Computed values

r2SCAN gives Sr2Pd2GeSi (space group P4mm, No. 99) a volume of the conventional unit cell of 140.0 Å³ and a number of formula units Z of 1. r2SCAN gives LiMnPtGe (space group F-43m, No. 216) a unit cell volume of 226.9 Å³ and a number of atoms in the cell of 16. HSE06 predicts that Fr2MgSe2 (space group Ibam, No. 72) has a unit cell volume (20 atoms) of 784.5 Å³ and a volume per atom of 39.23 Å³. PBEsol predicts that Zn6S5O (space group Pm, No. 6) has a cell volume V (Z = 1) of 214.0 Å³ and a volume per atom of 17.84 Å³. LDA gives SiGe (space group Pmma, No. 51) a cell volume of 84.40 Å³ and a number of formula units Z of 2. BEEF-vdW gives ordered Hf0.5Zr0.5TaSi (space group I4mm, No. 107) a conventional cell volume of 217.0 Å³ and a number of atoms in the cell of 12. PET-OMat-S+D3(BJ) (machine-learned potential) gives AgGaP2S6 (space group C2, No. 5) a conventional cell volume of 404.6 Å³, a number of atoms in the cell of 20 and a volume per atom of 20.23 Å³. PET-MAD-S 1.6 (machine-learned potential) gives RaSnCl6 (space group R-3, No. 148) a unit cell volume (hexagonal axes) of 664.4 Å³, a number of atoms in the cell of 24 and a volume per atom of 27.68 Å³. r2SCAN predicts that MgAuO2 (space group Cmmm, No. 65) has a unit-cell volume of 191.8 Å³ and a number of atoms in the cell of 16. r2SCAN gives rhodium metal (Rh) (space group R-3m, No. 166) a volume of the conventional unit cell (hexagonal axes) of 124.2 Å³ and a number of atoms in the cell of 9. r2SCAN predicts that Th2Rh2Pt4Ga (space group C2/m, No. 12) has a unit cell volume (Z = 2) of 332.6 Å³ and a volume per atom of 18.48 Å³. LDA gives LaInTe2 (space group R3m, No. 160) a unit cell volume (hexagonal axes) of 419.9 Å³ and a number of atoms in the cell of 12.